Computed values

r2SCAN gives Cs2 Ir1 O12 Te3 (C2/m) (for T = 600 K) a phonon thermal conductivity along the a axis of 1.7 W/(m·K), a LTC along the b-axis of 2.0 W/(m·K) and a lattice thermal conductivity along [001] of 1.8 W/(m·K). r2SCAN gives N7 Na1 P4 (C2/c) (for T = 600 K) a phonon thermal conductivity (κ$_{ph}$) of 9.1 W/(m·K), a phonon thermal conductivity of the isotopically pure crystal of 9.2 W/(m·K), a lattice thermal conductivity κ$_L$ for 100 nm grains of 6.5 W/(m·K), a lattice thermal diffusivity α$_L$ of 3.0 mm²/s, an isochoric heat capacity per unit volume of 3.09 MJ/(m³ K) and an anharmonic phonon line width in % of frequency (heat-capacity-weighted average) of 1.9. r2SCAN+U gives F2 Mn1 Ni1 O2 (P2/c) (for T = 600 K) a phonon thermal conductivity along the a axis of 6.1 W/(m·K), a LTC along the b-axis of 6.4 W/(m·K) and a lattice thermal conductivity along [001] of 9.0 W/(m·K). r2SCAN gives Cu1 Ga1 S1 Te1 (Cc) (for T = 600 K) a phonon thermal conductivity along the a axis of 3.6 W/(m·K), a LTC along the b-axis of 3.2 W/(m·K) and a lattice thermal conductivity along [001] of 3.9 W/(m·K). r2SCAN predicts that Al2 Cu2 S3 Se1 (C2) (for T = 600 K) has a phonon thermal conductivity along the a axis of 2.8 W/(m·K), a LTC along the b-axis of 2.5 W/(m·K) and a lattice thermal conductivity along [001] of 2.8 W/(m·K). r2SCAN+rVV10 predicts that CuInTeS (Cc) (at 300 K) has a phonon thermal conductivity (κ$_{ph}$) of 5.9 W/(m·K), a phonon thermal conductivity of the isotopically pure crystal of 6.0 W/(m·K), a lattice thermal conductivity κ$_L$ for 100 nm grains of 2.8 W/(m·K), a lattice thermal diffusivity α$_L$ of 3.8 mm²/s, an isochoric heat capacity per unit volume of 1.56 MJ/(m³ K) and an anharmonic phonon line width in % of frequency (heat-capacity-weighted average) of 1.6. r2SCAN+rVV10 gives As4 Sr3 (Fdd2) (for T = 600 K) a phonon thermal conductivity along the a axis of 1.1 W/(m·K), a LTC along the b-axis of 0.94 W/(m·K) and a lattice thermal conductivity along [001] of 0.98 W/(m·K). r2SCAN+rVV10 gives magnesium telluride (R3m) (for T = 300 K) a phonon thermal conductivity along the a axis of 11 W/(m·K), a LTC along the b-axis of 11 W/(m·K) and a lattice thermal conductivity along [001] of 12 W/(m·K).